Calculated properties

| compound | symmetry | system | method | remark | result |
|---|---|---|---|---|---|
| CaC₁₂ | P6/mmm, no. 191 | - | r2SCAN+rVV10 | - | ρ × λ (worst axis) 49.2 ×10⁻¹⁶ Ω m² |
| LiLaPtSn | F-43m | - | AM05 | - | heat of formation -0.83 eV atom⁻¹ |
| Cu₄SnP₁₀ | R3m, no. 160 | n-type carriers | HSE06+SOC | - | Seebeck coefficient α for a doping density of 1e+18/cm³ at 900 K -575 μV/K; Seebeck coefficient α for a doping density of 1e+19/cm³ at 900 K -388 μV/K; Seebeck coefficient α for a doping density of 1e+20/cm³ at 900 K -218 μV/K; Seebeck coefficient α for a doping density of 1e+21/cm³ at 900 K -89 μV/K |
| Pt₅Cu₇ | Cm, no. 8 | +3% (001) biaxial strain, out-of-plane dimension fixed | r2SCAN | doubtful | E(ε) − E(0) 27.95 meV per atom |